DFT results

* intermetallic Ca4Ag3In in R-3m, #166: r²SCAN cell volume V (hexagonal axes, Z = 3) 620.4 Å³
* TiHf3C2N2 in P4/mmm, #123: GGA-PBEsol unit cell volume 90.53 Å³, number of formula units Z 1